First-principles data

Formula & Theory & Remark & Electron injection barrier [eV] & Hole injection barrier [eV] \\
\hline
MoNi3 on Si(111) & r²SCAN with HSE06 band edges & this method failed its lab check & 0.54 & 0.58 \\